First-principles data

time-dependent r2SCAN gives cubic La₃Al₅O₁₂ (Ia3̄d) a position of the main maximum of −Im(1/ε) in TD-DFT of 30.2 eV. time-dependent r2SCAN gives LiFeSiO4 (Pna21) a position of the main maximum of −Im(1/ε) in TD-DFT of 20.7 eV.